formula  symmetry  functional  result
HgSnCl<sub>6</sub>  P312  r2SCAN+rVV10  volume of the unit cell 197.4 Å³; number of formula units Z 1
rutile titania  -  PBEsol  volume of the unit cell (Z = 2) 62.11 Å³
HfTaB<sub>2</sub>  P4/mmm  r2SCAN  volume of the unit cell 51.60 Å³; number of atoms in the cell 4
SrY<sub>2</sub>BiSe<sub>6</sub>  P1  r2SCAN  volume of the unit cell (80 atoms) 2458 Å³